L12 Cu3Ag (Pm-3m) was studied in r²SCAN, where its electron-phonon coupling parameter λ_ep equals 0.16, its relative contribution of the three lowest phonon branches to λ equals 34 %, its superconducting T_c equals 0.00 K, its anisotropic superconducting transition temperature equals 0.00 K, its renormalized Sommerfeld coefficient γ_0(1 + λ_ep) equals 3.0 mJ/(K² mol of formula units) and its total density of states at E_F (spin up + spin down) equals 0.28 per eV per atom. Y2CuIn3 (#8) was studied in r²SCAN, where its Y 4d PDOS at E_F (states/eV/Y atom) equals 0.85, its Cu 3d PDOS at E_F (states/eV/Cu atom) equals 0.097, its In 5s PDOS at E_F (states/eV/In atom) equals 0.023 and its In 5p PDOS at E_F (states/eV/In atom) equals 0.27. LaFeCo2 (#166) was studied in r²SCAN, where its lightness in the CIE L*a*b* color space equals 78, its CIE a* equals 1, its b* value equals -1 and its C* equals 2. Within r2SCAN+SOC, hole transport in Mg2Ir5B2As (#127) (remark: The undoped crystal's own electrons and holes change the coefficient by 10 μV/K or more up to 10²¹ per cm³ at 300 K, up to 10²¹ at 600 K and up to 10²¹ at 900 K, and the second set's often at heavier doping and lower temperature too. Those values, of which some even have their sign reversed, hang on the overlap, and on giving electrons and holes the same relaxation time. r2SCAN can close a real gap) is found to have a thermoelectric power (TEP) at 900 K with doping of 1e+18 per cubic centimetre of -6 μV K⁻¹, a thermoelectric power (TEP) at 900 K with doping of 1e+19 per cubic centimetre of -6 μV K⁻¹, a thermoelectric power (TEP) at 900 K with doping of 1e+20 per cubic centimetre of -6 μV K⁻¹ and a thermoelectric power (TEP) at 900 K with doping of 1e+21 per cubic centimetre of -8 μV K⁻¹. Within CAM-B3LYP, KPH (P1) (-1.5% uniaxial strain along [100]) is found to have a calculated energy gap of 5.45 eV. The F–Si complex (F_{O}–Si_{Sc}) in cubic scandia was studied in HSE06, where its association energy (positive = bound) for F_{O}^{+1} + Si_{Sc}^{+1} -> (F_{O}–Si_{Sc})^{+2} equals 0.20 eV, its association energy (positive = bound) for F_{O}^{+1} + Si_{Sc}^{-1} -> (F_{O}–Si_{Sc})^{0} equals 0.97 eV and its association energy (positive = bound) for F_{O}^{-1} + Si_{Sc}^{-1} -> (F_{O}–Si_{Sc})^{-2} equals 1.06 eV. La2CoTi3O10 (I-4m2) was studied in r2SCAN+U, where its mean atomic volume equals 12.4 Å^3/atom. Within HSE06+SOC, Zn0.8125Cd0.1875S0.625Se0.375/In0.4375Al0.5625As0.375P0.625 on Ge(110) is found to have a valence band offset (Zn0.8125Cd0.1875S0.625Se0.375 relative to In0.4375Al0.5625As0.375P0.625) of -0.766 eV, a calculated bandgap of Zn0.8125Cd0.1875S0.625Se0.375 of 2.413 eV and a calculated bandgap of In0.4375Al0.5625As0.375P0.625 of 1.868 eV. Within r²SCAN, Na3PtF7 (#8) is found to have an E_coh with spin-orbit coupling of 3.70 eV/atom. ordered Cr4In0.5Ga0.5 (#83) (+4.5% shear strain between [110] and [001]) was studied in MS-B86bl, where its net magnetization equals 0.00 μ_B/atom. Ba2Ag2In (#127) was studied in r²SCAN, where its ΔH_f equals -0.32 eV/atom. CaCu3Ga2Sb2O12 (#201) was studied in r2SCAN+U, where its Bader partial charge averaged over Ca sites equals 1.61 e, its Bader partial charge averaged over Cu sites equals 1.22 e, its Bader partial charge averaged over Ga sites equals 2.05 e, its Bader partial charge averaged over Sb sites equals 3.08 e and its Bader partial charge averaged over O sites equals -1.29 e. AuS2Br (C2221) was studied in r2SCAN+rVV10 shifted to the HSE06 gap, where its a-axis refractive index at 589 nm equals 6.28, its refractive index n_b at 589 nm equals 3.46 and its refractive index along the c axis at 589 nm equals 3.21. SbInO3 (#8) was studied in DSH, where its calculated minimum direct band gap equals 5.777 eV. cubic CaSiO3 perovskite (Pm-3m) (-1% uniaxial strain along [001]) was studied in r²SCAN, where its E_strained − E_unstrained equals 0.846 meV atom⁻¹ and its uniaxial normal stress (compression negative) equals -3.010 GPa. CaLa4Bi5 (#71) was studied in r2SCAN+rVV10, where its electronic density of states at the Fermi level N(E_F) equals 0.45 per eV per atom. Sm3CuGeS7 (#173) was studied in r²SCAN, where its mean atomic volume equals 21.3 Å^3/atom. Sc9MgZr2 (#123) was studied in r²SCAN, where its Mg local moment equals 0.07 μB and its Zr local moment equals -0.08 μB. Hf substituting for Li in ferroelectric lithium niobate was studied in HSE06, where its ZPL energy for hole capture by the +2 charge state equals 4.15 eV, its lattice relaxation energy for hole capture by the +2 charge state equals 0.46 eV, its average vibrational quantum for hole capture by a center of charge +2 equals 80 meV, its lower limit of the Huang-Rhys parameter for hole capture at q = +2 equals 5.8, its classical barrier ΔE_b for non-radiative hole capture in the +2 charge state equals 7.35 eV and its luminescence band maximum for radiative capture of a hole by the defect with charge +2 equals 3.69 eV. ZnTeO4 (#13) was studied in r²SCAN, where its averaged Zn self-IFC equals 134 N/m, its averaged Te self-IFC equals 704 N/m and its averaged O self-IFC equals 240 N/m. Within AFQMC on cohesion (against r2SCAN), PbO2 (I-42d) is found to have a change in cohesive energy on going from DFT to auxiliary-field QMC of 0.20 eV/atom. Within rev-vdW-DF2, HfTe (#166) is found to have a ΔH_f of -0.34 eV/atom. Within HSE06, SrCa2In4O9 (#155) is found to have a calculated minimum direct band gap of 3.071 eV. KCuVCl6 (#5) was studied in r2SCAN+SOC, where its orbital moment μ_L of Cu for b-axis magnetisation equals 0.024 μB and its orbital moment μ_L of V for b-axis magnetisation equals -0.033 μB.